DFT results

Ca$_{3}$NiSi$_{3}$ in C2/m by r²SCAN -> average interband dielectric loss factor ε″ over the 800–2500 nm band 14